First-principles data

La2Ag4In5 in Immm; r2SCAN; mean net atomic charge of La from Bader analysis: 1.44 e; mean net atomic charge of Ag from Bader analysis: -0.54 e; mean net atomic charge of In from Bader analysis: -0.14 e
NaCaCeF6 in P3; r²SCAN+U; mean net atomic charge of Na from Bader analysis: 0.91 e; mean net atomic charge of Ca from Bader analysis: 1.70 e; mean net atomic charge of Ce from Bader analysis: 2.35 e; mean net atomic charge of F from Bader analysis: -0.83 e
ScRhPdPt in Pmmm; r2SCAN; mean net atomic charge of Sc from Bader analysis: 1.66 e; mean net atomic charge of Rh from Bader analysis: -0.42 e; mean net atomic charge of Pd from Bader analysis: -0.40 e; mean net atomic charge of Pt from Bader analysis: -0.84 e
Sc2RuAl3 in R-3m; r2SCAN; mean net atomic charge of Sc from Bader analysis: 1.48 e; mean net atomic charge of Ru from Bader analysis: -3.63 e; mean net atomic charge of Al from Bader analysis: 0.23 e
SrAgSnTe3 in P21/m; r²SCAN+rVV10; mean net atomic charge of Ag from Bader analysis: 0.03 e; mean net atomic charge of Sr from Bader analysis: 1.47 e; mean net atomic charge of Sn from Bader analysis: 0.83 e; mean net atomic charge of Te from Bader analysis: -0.77 e
BaCa2Pd in Cmcm; r2SCAN; mean net atomic charge of Ba from Bader analysis: 0.83 e; mean net atomic charge of Ca from Bader analysis: 0.83 e; mean net atomic charge of Pd from Bader analysis: -2.48 e
La8Co2N in C2/m; r2SCAN; mean net atomic charge of La from Bader analysis: 0.62 e; mean net atomic charge of Co from Bader analysis: -1.59 e; mean net atomic charge of N from Bader analysis: -1.82 e
Pd3Pt3Ga2 in Pmmm; r2SCAN; mean net atomic charge of Pd from Bader analysis: -0.12 e; mean net atomic charge of Pt from Bader analysis: -0.46 e; mean net atomic charge of Ga from Bader analysis: 0.86 e
RbEuO2 in R-3m; r2SCAN; mean net atomic charge of Rb from Bader analysis: 0.81 e; mean net atomic charge of Eu from Bader analysis: 1.98 e; mean net atomic charge of O from Bader analysis: -1.39 e
Ho5Mg24 in I-43m; r2SCAN; mean net atomic charge of Ho from Bader analysis: 0.84 e
Ba5P2OS in Cmc21; r²SCAN+rVV10; mean net atomic charge of Ba from Bader analysis: 1.34 e; mean net atomic charge of P from Bader analysis: -1.91 e; mean net atomic charge of O from Bader analysis: -1.44 e; mean net atomic charge of S from Bader analysis: -1.45 e
ErSCl in Pmmn; r²SCAN+rVV10; mean net atomic charge of Er from Bader analysis: 2.04 e; mean net atomic charge of S from Bader analysis: -1.31 e; mean net atomic charge of Cl from Bader analysis: -0.73 e
C30H22 in P-1; r²SCAN+rVV10; mean net atomic charge of C from Bader analysis: -0.04 e; mean net atomic charge of H from Bader analysis: 0.05 e
KCo2Cr3S8 in C2/m; r2SCAN; mean net atomic charge of K from Bader analysis: 0.84 e; mean net atomic charge of Co from Bader analysis: 0.80 e; mean net atomic charge of Cr from Bader analysis: 1.39 e; mean net atomic charge of S from Bader analysis: -0.83 e
C8H12CuN6O6S2 in P21/c; r²SCAN+rVV10; mean net atomic charge of Cu from Bader analysis: 1.17 e; mean net atomic charge of C from Bader analysis: 0.24 e; mean net atomic charge of O from Bader analysis: -0.55 e; mean net atomic charge of N from Bader analysis: -0.23 e; mean net atomic charge of H from Bader analysis: 0.07 e; mean net atomic charge of S from Bader analysis: 0.36 e
C18H10FeN6Pd in Pnnm; r²SCAN+rVV10; mean net atomic charge of Fe from Bader analysis: 1.40 e; mean net atomic charge of Pd from Bader analysis: 0.66 e; mean net atomic charge of C from Bader analysis: 0.28 e; mean net atomic charge of N from Bader analysis: -1.38 e
ZrCuGa in P63/mmc; r2SCAN; mean net atomic charge of Zr from Bader analysis: 1.43 e; mean net atomic charge of Cu from Bader analysis: -0.87 e; mean net atomic charge of Ga from Bader analysis: -0.56 e
Na2SrCoV2O8 in P21/c; r²SCAN+U; mean net atomic charge of Na from Bader analysis: 0.89 e; mean net atomic charge of Sr from Bader analysis: 1.67 e; mean net atomic charge of Co from Bader analysis: 1.48 e; mean net atomic charge of V from Bader analysis: 2.25 e; mean net atomic charge of O from Bader analysis: -1.18 e
Hf2Cr3Si in P63/mmc; r2SCAN; mean net atomic charge of Hf from Bader analysis: 1.25 e; mean net atomic charge of Cr from Bader analysis: -0.38 e; mean net atomic charge of Si from Bader analysis: -1.37 e
perovskite sodium uranate(V); r²SCAN+U; mean net atomic charge of Na from Bader analysis: 0.89 e; mean net atomic charge of U from Bader analysis: 2.84 e; mean net atomic charge of O from Bader analysis: -1.24 e
Dy3WO6(BO3) in P63; r2SCAN; mean net atomic charge of Dy from Bader analysis: 2.27 e; mean net atomic charge of W from Bader analysis: 3.11 e; mean net atomic charge of B from Bader analysis: 2.40 e; mean net atomic charge of O from Bader analysis: -1.37 e
Cs5BiF2 in Cmcm; r²SCAN+rVV10; mean net atomic charge of Cs from Bader analysis: 0.72 e; mean net atomic charge of Bi from Bader analysis: -1.83 e; mean net atomic charge of F from Bader analysis: -0.89 e
SiS2 (silicon(IV) sulfide) in P21/c; r²SCAN+rVV10; mean net atomic charge of Si from Bader analysis: 2.70 e; mean net atomic charge of S from Bader analysis: -1.35 e
Li2BaMg(PO4)2 in P-3; r2SCAN; mean net atomic charge of Li from Bader analysis: 0.90 e; mean net atomic charge of Ba from Bader analysis: 1.63 e; mean net atomic charge of Mg from Bader analysis: 1.79 e; mean net atomic charge of P from Bader analysis: 3.86 e; mean net atomic charge of O from Bader analysis: -1.62 e
La(H2PO2)3·H2O in P-1; r²SCAN+rVV10; mean net atomic charge of La from Bader analysis: 2.36 e; mean net atomic charge of H from Bader analysis: -0.27 e; mean net atomic charge of P from Bader analysis: 3.44 e; mean net atomic charge of O from Bader analysis: -1.50 e
Ca2Ga3Sn in Cm; r2SCAN; mean net atomic charge of Ca from Bader analysis: 1.33 e; mean net atomic charge of Ga from Bader analysis: -0.60 e; mean net atomic charge of Sn from Bader analysis: -0.88 e
CuMnCrSe4 in Imma; r2SCAN; mean net atomic charge of Cu from Bader analysis: 0.49 e; mean net atomic charge of Mn from Bader analysis: 1.18 e; mean net atomic charge of Cr from Bader analysis: 1.26 e; mean net atomic charge of Se from Bader analysis: -0.73 e
AgInCl4 in P-42c; r²SCAN+rVV10; mean net atomic charge of Ag from Bader analysis: 0.59 e; mean net atomic charge of In from Bader analysis: 1.67 e; mean net atomic charge of Cl from Bader analysis: -0.57 e
ZnCN2 (zinc carbodiimide) in I-42d; r2SCAN; mean net atomic charge of Zn from Bader analysis: 1.28 e; mean net atomic charge of C from Bader analysis: 1.80 e; mean net atomic charge of N from Bader analysis: -1.54 e
VP2O4Cl7 in P-1; r²SCAN+rVV10; mean net atomic charge of V from Bader analysis: 2.21 e; mean net atomic charge of P from Bader analysis: 3.38 e; mean net atomic charge of O from Bader analysis: -1.25 e; mean net atomic charge of Cl from Bader analysis: -0.56 e
Ca6PN2I3 in C2/m; r²SCAN+rVV10; mean net atomic charge of Ca from Bader analysis: 1.44 e; mean net atomic charge of P from Bader analysis: -2.02 e; mean net atomic charge of N from Bader analysis: -2.05 e; mean net atomic charge of I from Bader analysis: -0.83 e
C14H19NO3S in P-1; r²SCAN+rVV10; mean net atomic charge of C from Bader analysis: 0.09 e; mean net atomic charge of H from Bader analysis: 0.05 e; mean net atomic charge of O from Bader analysis: -1.32 e; mean net atomic charge of N from Bader analysis: -1.37 e; mean net atomic charge of S from Bader analysis: 3.18 e